{"formula": "rhombohedral Bi(0001)/hexagonal GaS(0001) contact", "xc": "r²SCAN+rVV10 with HSE06 band edges", "remark": "this method failed a lab check: a barrier's change between two metals on one substrate", "Schottky barrier Φn [eV]": 0.44, "Schottky barrier Φp [eV]": 1.84}
{"formula": "Y3Pd2Zn", "sg": "P4/mmm", "xc": "DFT-r2SCAN", "remark": "metallic, and in good metals electrons carry most of the heat", "electronic thermal conductivity κe at 300 K estimated using the Wiedemann-Franz law [W m⁻¹ K⁻¹]": 31, "B/G": 2.54, "speed of longitudinal sound waves [km/s]": 4.31, "vt [km/s]": 2.19, "mean sound velocity vm [km/s]": 2.45, "Debye characteristic temperature [K]": 262, "minimum lattice thermal conductivity [W m⁻¹ K⁻¹]": 0.62}